Computed values

| formula | symmetry | case | theory | remark | result |
|---|---|---|---|---|---|
| YSbSe3 | P2_1/m | vacancy on the Y sublattice (V_Y), at the allowed chemical potentials that minimize its formation energy | r2SCAN+rVV10 with HSE06 band edges | further charges may be stable | formation energy at the VBM for charge state +1 1.63 eV; formation energy at the VBM for charge state -1 2.35 eV; formation energy at the VBM for charge state -3 2.53 eV |
| V15Rh | Pm-3m | - | r2SCAN | - | Rh-site V_zz 0.00 ×10²¹ V/m² |